DFT results

TcCl3 (C2/m) | r2SCAN+rVV10 | isochoric heat capacity (50 K): 19.2 J/(mol K) | isochoric heat capacity (100 K): 49.6 J/(mol K) | isochoric heat capacity (200 K): 80.0 J/(mol K) | isochoric heat capacity (298 K): 90.0 J/(mol K) | isochoric heat capacity (600 K): 97.2 J/(mol K) | isochoric heat capacity (1000 K): 98.8 J/(mol K)
Al3AuPd2 (P4/mmm) | r2SCAN meta-GGA | energy above hull: 59 meV/atom | cohesive energy: 4.43 eV/atom | states at Fermi level: 0.24 per eV per atom | unenhanced Sommerfeld coefficient: 3.42 mJ/(mol K²) | density: 9.19 g/cm³ | formation energy with spin-orbit coupling: -0.706 eV/atom
La4AsS3 (Pm-3m) | r2SCAN+rVV10 | energy above hull: 2 meV/atom | cohesive energy: 5.97 eV/atom | states at Fermi level: 0.46 per eV per atom | unenhanced Sommerfeld coefficient: 8.72 mJ/(mol K²) | density: 5.73 g/cm³
Sr2V2O7 (C2/m) | r2SCAN meta-GGA | isochoric heat capacity (50 K): 50 J/(mol K) | isochoric heat capacity (100 K): 108 J/(mol K) | isochoric heat capacity (200 K): 174 J/(mol K) | isochoric heat capacity (298 K): 208 J/(mol K) | isochoric heat capacity (600 K): 251 J/(mol K) | isochoric heat capacity (1000 K): 265 J/(mol K)